DFT results

When MgPd8Al2 (Immm) is calculated with r2SCAN (remark: metallic, and in good metals electrons carry most of the heat), the bulk-to-shear modulus ratio is 3.20, the compressional wave velocity is 4.81 km/s, the sound velocity v_T (shear mode) is 2.26 km/s, the average sound velocity is 2.54 km/s, the Debye characteristic temperature is 306 K and the minimum lattice thermal conductivity is 0.85 W/(m·K).
When TiMoTe3F (P3m1) is calculated with r2SCAN+rVV10, the bulk-to-shear modulus ratio is 1.54, the compressional wave velocity is 3.39 km/s, the sound velocity v_T (shear mode) is 2.00 km/s, the average sound velocity is 2.22 km/s, the Debye characteristic temperature is 234 K and the minimum lattice thermal conductivity is 0.52 W/(m·K).